First-principles data

Task: estimate the r2SCAN result for SrAg$_{3}$F$_{6}$ (strontium silver fluoride) (Cmmm, No. 65).
Answer: effective mass of holes in the a direction 3.6 m0, b-axis hole mass m$_{h}$,b 13 m0 and hole eff. mass (c direction) 41 m0

Q: What does r2SCAN give for Y$_{4}$Ga$_{2}$O$_{9}$ (yttrium gallium oxide) (Pbcn, No. 60)?
A: The hole eff. mass (c direction) is 1.9 m0, the b-axis hole mass m$_{h}$,b is 7.9 m0 and the effective mass of holes in the a direction is 17 m0.

Q: What does r2SCAN+rVV10 give for CsRbLi4As2 (Pmm2)?
A: The effective mass of holes in the a direction is 0.26 m0, the b-axis hole mass m$_{h}$,b is 0.86 m0 and the hole eff. mass (c direction) is 42 m0.

Task: estimate the r2SCAN result for Ge7Si9 (P1).
Answer: b-axis hole mass m$_{h}$,b 0.16 m0, effective mass of holes in the a direction 0.30 m0 and hole eff. mass (c direction) 0.68 m0

Task: estimate the r2SCAN result for Ag$_{2}$ZrSe$_{3}$ (silver zirconium selenide) (P1, No. 1).
Answer: hole effective mass at 16° from [101] 0.69 m0, hole effective mass at 17° from the normal to the ac plane 0.99 m0 and hole effective mass at 23° from [10$\bar{1}$] 2.0 m0

Q: What does r2SCAN+U give for Ba$_{3}$FeF$_{9}$ (barium iron fluoride) (Pnma, No. 62)?
A: The b-axis hole mass m$_{h}$,b is 14 m0.

Q: What does r2SCAN give for Am1 Fr1 O8 S2 (P$\bar{1}$, No. 2)?
A: The effective hole mass along a direction 4 degrees from the crystallographic b axis is 4.7 m0 and the hole effective mass m$_{h}$* at 4° from the (100) normal is 11 m0.

Q: What does r2SCAN+rVV10 give for C4H6CdClN3O3S (P-1)?
A: The effective hole mass along a direction 2 degrees from the crystallographic b axis is 1.4 m0 and the hole band mass in a direction inclined at 8° to [100] is 9.4 m0.

Q: What does r2SCAN+U give for 2H-silver ferrite (P6$_{3}$/mmc, No. 194)?
A: The hole effective mass m$_{h}$* in the (001) plane is 4.2 m0 and the hole eff. mass (c direction) is 3.8 m0.

Q: What does r2SCAN+U give for Al1 Ni2 O7 Sr2 Y1 (Ima2, No. 46)?
A: The hole eff. mass (c direction) is 0.57 m0 and the b-axis hole mass m$_{h}$,b is 1.2 m0.

Task: estimate the r2SCAN+rVV10 result for C10H8Cl2N2O2 (Cc).
Answer: b-axis hole mass m$_{h}$,b 11 m0, hole band mass in a direction inclined at 18° to [100] 22 m0 and effective hole mass along a direction tilted 18° from the normal to the a–b plane 42 m0

Task: estimate the r2SCAN+rVV10 result for C13H9BrO (P-1).
Answer: hole effective mass at 28° from [111] 19 m0 and hole effective mass at 4° from [10$\bar{1}$] 25 m0

Q: What does r2SCAN give for lithium perrhenate (LiReO$_{4}$) (P$\bar{1}$, No. 2)?
A: The hole effective mass at 20° from [011] is 14 m0, the hole effective mass at 11° from [01$\bar{1}$] is 22 m0 and the hole effective mass m$_{h}$* at 3° from the (100) normal is 40 m0.

Q: What does r2SCAN give for Sr$_{3}$GaN$_{3}$ (strontium gallium nitride) (P6$_{3}$/m, No. 176)?
A: The hole effective mass m$_{h}$* in the (001) plane is 12 m0 and the hole eff. mass (c direction) is 0.69 m0.

Q: What does r2SCAN+rVV10 give for AgTa$_{2}$F$_{12}$ (silver tantalum fluoride) (P$\bar{1}$, No. 2)?
A: The effective mass of holes in the a direction is 14 m0.

Q: What does r2SCAN give for Gd1 O4 Sb1 (P2$_{1}$/c, No. 14)?
A: The b-axis hole mass m$_{h}$,b is 6.2 m0, the effective hole mass along a direction tilted 8° from the normal to the a–b plane is 16 m0 and the hole band mass in a direction inclined at 8° to [100] is 22 m0.

Task: estimate the r2SCAN result for CsCuScF$_{6}$ (cesium copper scandium fluoride) (Imma, No. 74).
Answer: hole eff. mass (c direction) 5.3 m0, b-axis hole mass m$_{h}$,b 12 m0 and effective mass of holes in the a direction 12 m0

Task: estimate the r2SCAN+rVV10 result for Sr$_{2}$CaMgSe$_{4}$ (strontium calcium magnesium selenide) (P2/m, No. 10).
Answer: hole effective mass m$_{h}$* at 3° from the (100) normal 0.52 m0 and hole mass transverse to that direction 0.94 m0

Task: estimate the r2SCAN result for Ni2In-type calcium fluoride.
Answer: hole effective mass m$_{h}$* in the (001) plane 9.2 m0 and hole eff. mass (c direction) 1.1 m0

Task: estimate the r2SCAN result for CsRb$_{4}$F$_{5}$ (cesium rubidium fluoride) (C2/m, No. 12).
Answer: b-axis hole mass m$_{h}$,b 8.9 m0, effective hole mass along a direction tilted 21° from the normal to the a–b plane 9.7 m0 and hole effective mass at 4° from [10$\bar{1}$] 20 m0

Q: What does r2SCAN+U+rVV10 give for FeZrBr7 (Pc)?
A: The b-axis hole mass m$_{h}$,b is 12 m0, the hole effective mass m$_{h}$* at 4° from the (100) normal is 15 m0 and the effective mass of holes at 4° to the c-axis is 20 m0.

Task: estimate the r2SCAN+U result for Mg1 Mn1 O5 Si1 (P$\bar{1}$, No. 2).
Answer: hole effective mass at 9° from [11$\bar{1}$] 3.1 m0, hole effective mass m$_{h}$* at 19° from the (100) normal 14 m0 and effective hole mass along a direction 28 degrees from the crystallographic b axis 19 m0

Q: What does r2SCAN+U+rVV10 give for AgMnBr₅ (P1, No. 1)?
A: The hole effective mass at 6° from [110] is 4.3 m0, the effective hole mass along a direction tilted 14° from the normal to the a–b plane is 9.5 m0 and the hole effective mass at 14° from [1$\bar{1}$0] is 18 m0.

Q: What does r2SCAN give for GdInO3 (Pnma)?
A: The effective mass of holes in the a direction is 0.79 m0, the hole eff. mass (c direction) is 1.6 m0 and the b-axis hole mass m$_{h}$,b is 3.4 m0.